{"compound": "Zr3GeO8", "space_group": "I-42m", "system": "interstitial O, in the growth that favours it most", "method": "r2SCAN with HSE06 band edges", "midgap formation energy [eV]": 2.23}
{"compound": "CsMoBr6", "space_group": "C2/c", "method": "r2SCAN+U+rVV10", "volume per atom [Å3/atom]": 31.6}
{"compound": "CdAl2SiO6", "space_group": "R3", "method": "TPSS", "remark": "doubtful: it includes the strain energy of another functional's geometry", "formation enthalpy [eV per atom]": -2.47}
{"compound": "HfZrSi4C6", "space_group": "Cm", "system": "(001) in-plane biaxial strain of +2%", "method": "HSE", "calculated direct band gap [eV]": 1.244, "m_h* (harmonic average over directions) [m_0]": 0.939, "total energy per atom referenced to zero strain [meV atom⁻¹]": 9.249, "mean in-plane stress (negative in compression) [GPa]": 6.411}
{"compound": "Ba5Ta4O15", "space_group": "P-3m1", "method": "Boltzmann equation in r2SCAN", "relative coherence contribution to the lattice thermal conductivity at 300 K (BTE, r2SCAN) [%]": 13.74, "κ_L,max/κ_L,min at 300 K (r2SCAN, BTE)": 1.62, "lowest directional κ_L at 300 K (r2SCAN) [W m-1 K-1]": 2.34, "mean phonon Γ/ω at 300 K (r2SCAN BTE) [%]": 1.96, "average lattice thermal conductivity at 300 K from the Boltzmann transport equation with r2SCAN [W m-1 K-1]": 3.32}
{"compound": "C9H7N3", "space_group": "P-1", "method": "r2SCAN+rVV10", "electron effective mass m* [m_0]": 2.10}
{"compound": "Fe3GaO6", "space_group": "Pna21", "method": "r2SCAN+U", "volume per atom [Å3/atom]": 10.6}
{"compound": "C22H28CoN2O10", "space_group": "P-1", "method": "r2SCAN+rVV10", "N-site V_zz [×10²¹ V/m²]": -7.16, "N quadrupolar asymmetry parameter η_Q": 0.16, "magnitude of C_Q(N) [MHz]": 3.54, "highest-frequency N NQR line [MHz]": 2.79, "Co-site V_zz [×10²¹ V/m²]": -12.1, "Co quadrupolar asymmetry parameter η_Q": 0.42}
{"compound": "P42/mnm SnO2(100) with a P42/mnm ZnF2(100) overlayer, coincidence cell 2", "method": "r2SCAN+rVV10 with HSE06 band edges", "hole barrier from ZnF2 into SnO2 [eV]": -1.14, "electron barrier from SnO2 into ZnF2 [eV]": 2.16}
{"compound": "Cu3TaTe2S2", "space_group": "Cmm2", "system": "at 600 K", "method": "r²SCAN", "50% thermal conductivity accumulation frequency [cm^-1]": 39, "90% thermal conductivity accumulation frequency [cm^-1]": 60}
{"compound": "RbKI2", "space_group": "R-3m", "method": "r2SCAN+rVV10", "magnitude of C_Q(K) [MHz]": 0.282, "highest-frequency K NQR line [MHz]": 0.141, "I-site V_zz [×10²¹ V/m²]": -0.027, "I quadrupolar asymmetry parameter η_Q": 0.00, "magnitude of C_Q(I) [MHz]": 0.442, "highest-frequency I NQR line [MHz]": 0.133}
{"compound": "Ba2BiZnO5", "space_group": "Cmc21", "method": "r²SCAN", "resistivity–mean free path product along the worst axis [×10⁻¹⁶ Ω m²]": 915}
{"compound": "Sc4Mg3In", "space_group": "I4/mmm", "method": "r²SCAN", "⟨ε_2^inter⟩ (800–2500 nm)": 26}
{"compound": "GdFePoO6", "space_group": "P-31c", "method": "r2SCAN+U", "volume per atom [Å3/atom]": 13.4}
{"compound": "FrK3S2", "space_group": "Pmc21", "method": "HSE", "calculated band gap [eV]": 3.09}
{"compound": "ZrGe2", "space_group": "Cmcm", "system": "at 600 K", "method": "r²SCAN", "third-order force as a percentage of the second-order force for classical thermal displacements": 21, "four-phonon scattering as a percentage of all scattering of heat-carrying phonons": 17, "Wigner coherence term as a percentage of total κ_L": 4}
{"compound": "Sr2Zn2Si", "space_group": "C2/m", "method": "r²SCAN", "shortest Zn–Si bond length [angstrom]": 2.50, "shortest Sr–Zn bond length [angstrom]": 3.20, "shortest Sr–Si bond length [angstrom]": 3.25}
{"compound": "V5Al2C3", "space_group": "R-3m", "method": "r²SCAN", "real part ε_1 of the complex permittivity for 633 nm light": 5.9, "imaginary part of the relative permittivity at 633 nm": 18}
{"compound": "Ca2IrO4", "space_group": "Cmmm", "method": "HSE", "calculated band gap [eV]": 1.37}
{"compound": "C16H18OS", "space_group": "P-1", "method": "r2SCAN+rVV10", "3p orbital population per S atom (occupied states)": 2.8, "mean energy of the filled sulfur 3p states measured from the valence band edge [eV]": -4.52}
{"compound": "YSc2Al6", "space_group": "P6/mmm", "method": "r²SCAN", "plasma energy [eV]": 4.58, "rms Fermi velocity ⟨v_F²⟩^(1/2) [×10⁵ m/s]": 6.73, "ρλ [×10⁻¹⁶ Ω m²]": 16.4, "minimum unscreened plasma frequency [eV]": 3.79, "maximum plasma frequency [eV]": 5.86, "product of resistivity and electron mean free path along the most favourable axis [×10⁻¹⁶ Ω m²]": 10.2}
{"compound": "AgMoBr6", "space_group": "R-3", "method": "HSE", "remark": "In HSE06's run a moment on Mo fell from 1.90 to 1.03 μB. In many like cases that we examined, a state that kept its moment lay lower in HSE06, so this gap may be a higher state's, and far off", "calculated minimum direct energy gap [eV]": 0.30}
{"compound": "YTiMnGe2", "space_group": "I-4m2", "method": "r²SCAN", "⟨V_Bader⟩(Y) [Å^3]": 16.1, "⟨V_Bader⟩(Ti) [Å^3]": 11.8, "⟨V_Bader⟩(Mn) [Å^3]": 15.9, "⟨V_Bader⟩(Ge) [Å^3]": 24.4}
{"compound": "I4/m CsAgO(110)/Fm-3m ZrO2(111)", "method": "r2SCAN+rVV10", "work of separation (WoS) [J m⁻²]": 0.370, "smallest cross-interface atomic separation [angstrom]": 3.13, "dipole potential step across the interface [eV]": -1.19}
{"compound": "Na3Np2VN6", "space_group": "C2/m", "method": "r²SCAN", "V-site V_zz [×10²¹ V/m²]": 4.42, "V quadrupolar asymmetry parameter η_Q": 0.07, "magnitude of C_Q(V) [MHz]": 5.56, "highest-frequency V NQR line [MHz]": 1.19}
{"compound": "Im-3m Nb(110)/P21/c CaTiSiO5(100)", "method": "r2SCAN+rVV10", "smallest cross-interface atomic separation [angstrom]": 2.16, "dipole potential step across the interface [eV]": 0.846}
{"compound": "ScAl2MoO6", "space_group": "R-3m", "system": "temperature: 300, grain: 20", "method": "Boltzmann equation in r2SCAN+U", "r2SCAN+U BTE mode-averaged phonon linewidth normalized by frequency at 300 K [%]": 0.86, "κ_C/(κ_P + κ_C) at T = 300 K (r2SCAN+U phonon BTE) [%]": 1.66}
{"compound": "calcium zirconate (CaZrO3)", "space_group": "R-3", "system": "calculated at 600 K", "method": "r²SCAN", "lattice thermal conductivity along the a axis within a single 100 nm grain [W m-1 K-1]": 4.1, "lattice contribution to the thermal conductivity along b within one grain of size 100 nm [W m-1 K-1]": 4.1, "intragrain lattice thermal conductivity along c for a grain size of 100 nm [W m-1 K-1]": 3.0}
{"compound": "CuAlGeSe4", "space_group": "I-4", "method": "r²SCAN", "remark": "signs depend on the cell's orientation", "r63^ion [pm/V]": -1.05, "r41^ion [pm/V]": -0.57, "r51^ion [pm/V]": 0.53, "r13^ion [pm/V]": 0.03}
{"compound": "RbLiThCl6", "space_group": "P-31c", "method": "r2SCAN+rVV10", "energy above the ground-state hull [meV atom⁻¹]": 57, "cohesive energy of the solid [eV per atom]": 4.26, "volumetric mass density [g/cm3]": 3.13, "ΔH_f (incl. SOC) [eV per atom]": -2.402}
{"compound": "ZrTa14Nb", "space_group": "Cmmm", "method": "r²SCAN", "spectral reflectance R(λ) at 450 nm [%]": 41, "spectral reflectance R(λ) at 550 nm [%]": 35, "spectral reflectance R(λ) at 633 nm [%]": 59, "spectral reflectance R(λ) at 650 nm [%]": 65}
{"compound": "In3GaSb4", "space_group": "P-43m", "method": "Boltzmann equation in r2SCAN+rVV10", "relative coherence contribution to the lattice thermal conductivity at 300 K (BTE, r2SCAN) [%]": 0.94, "κ_L,max/κ_L,min at 300 K (r2SCAN, BTE)": 1.00, "lattice thermal conductivity along the least conductive direction at 300 K (BTE, r2SCAN) [W m-1 K-1]": 11.78, "mean phonon Γ/ω at 300 K (r2SCAN BTE) [%]": 0.83, "average κ_lat (r2SCAN+vdW, 300 K) [W m-1 K-1]": 11.8}